First-principles data

With r2SCAN, we obtain for Sr2AgAu7 (space group P-4m2) an intraband plasma frequency of 4.41 eV, a root mean square (RMS) electron velocity on the Fermi surface of 6.50 ×10⁵ m/s, a ρ$_{0λ}$ product of 19.1 ×10⁻¹⁶ Ω m², a minimum plasma frequency of 4.17 eV, a largest principal plasma frequency of 4.85 eV and a ρλ along the most favorable axis of 14.7 ×10⁻¹⁶ Ω m².

Calculations on monoclinic ZrCu$_3$Si$_2$ (space group C2/m, No. 12) with r2SCAN yield an intraband plasma frequency of 3.86 eV, a root mean square (RMS) electron velocity on the Fermi surface of 5.64 ×10⁵ m/s, a ρ$_{0λ}$ product of 19.5 ×10⁻¹⁶ Ω m², a minimum plasma frequency of 3.53 eV, a largest principal plasma frequency of 4.14 eV and a ρλ along the most favorable axis of 17.2 ×10⁻¹⁶ Ω m².

Calculations on FeAlSi (space group Fdd2) with r2SCAN yield an enthalpy of formation of -0.16 eV atom⁻¹.

Calculations on AgRhPuO6 (space group C2/c) with r2SCAN yield an electric field gradient V$_{zz}$ at Ag of -4.22 ×10²¹ V/m², an EFG asymmetry parameter η at the Ag site of 0.57, an electric field gradient V$_{zz}$ at Rh of -6.33 ×10²¹ V/m² and an EFG asymmetry parameter η at the Rh site of 0.57.